First-principles data

r²SCAN run on Co₅Al₃ (No. 65) (remark: metallic, and in good metals electrons carry most of the heat) finished: B/G = 1.66, speed of longitudinal sound waves = 7.09 km/s, S-wave velocity VS = 4.10 km/s, mean sound velocity vm = 4.55 km/s, Debye temperature θD = 601 K, minimum lattice thermal conductivity κ_min = 1.7 W/m·K
r2SCAN+rVV10 run on film of hexagonal Ru(0001) on palmierite-type Ba₃P₂O₈(0001) (remark: this method failed a lab check: work of separation) finished: work of separation = 0.601 J/m²